According to optB88-vdW+SOC, Mn3CoFe2 (No. 10) (remark: not the ground state; doubtful) has a theoretical bandgap of 0.00 eV.
At the AM05 level, Mg2C (Fm-3m) (-1% uniaxial strain along [111]) shows a theoretical bandgap of 0.62 eV.
According to HSE06, PaS4I (No. 11) has a theoretical bandgap of 1.78 eV.
According to HSEsol, ZnPtIrTa (No. 119) has a theoretical bandgap of 0.00 eV.